Calculated properties

| compound | space group | theory | remark | result |
|---|---|---|---|---|
| Rh2Pt | P6_3/mcm | PBEsol | - | net moment per formula unit 0.00 μB |
| CsTaB2O6 | Cm | PBE0 | - | total spin moment 0.00 μB per formula unit |
| CsCa2InBr6 | R3 | r²SCAN+rVV10 | - | total spin moment 0.00 μB/formula unit |
| Mn3Al2B2 | Cmmm | r2SCAN | - | total magnetic moment 0.00 μB per formula unit |
| HgCr2Se4 | Fd-3m | HSE06 | - | net moment per formula unit 6.00 μB |
| CaFe3O5 | C2/m | r2SCAN | the magnetic order is undecided | magnetic moment 0.00 μB per formula unit |
| Cu2Te | Fm-3m | r²SCAN+rVV10 | - | total magnetic moment 0.00 μB/formula unit |
| PbBi3O7 | C222_1 | r2SCAN | - | net moment per formula unit 0.00 μB |
| BaCrF6 | C2/m | r²SCAN+U | the magnetic order is undecided | total magnetic moment per formula unit 2.0 μB |
| LaScHg | P4/nmm | r2SCAN | - | magnetic moment 0.00 μB per formula unit |
| O3-NaCrO2 | - | HSE06 | - | magnetic moment per formula unit 0.00 μB |
| Ag16Ga7Al8SbS32 | I-4 | r²SCANh | - | magnetic moment per formula unit 0.00 μB |